{"compound": "PdAu₃Al", "space_group": "C2/m", "method": "r²SCAN", "lightness (L*)": 83, "colour parameter a*": 2, "CIELAB yellow-blue coordinate b*": 7, "metric chroma C*_ab": 7}
{"compound": "Mg₂RuIrP₂", "space_group": "Ibam", "method": "r²SCAN", "lightness (L*)": 65, "colour parameter a*": 2, "CIELAB yellow-blue coordinate b*": -5, "metric chroma C*_ab": 6}